compound & symmetry & theory & result \\
\hline
Na2SnTeO6 & P21/c & HSE06 & calculated least direct gap 3.00 eV \\
ThB4O8 & C2/c & r²SCAN & calculated least direct gap 5.28 eV; calculated band gap with spin-orbit coupling 5.11 eV \\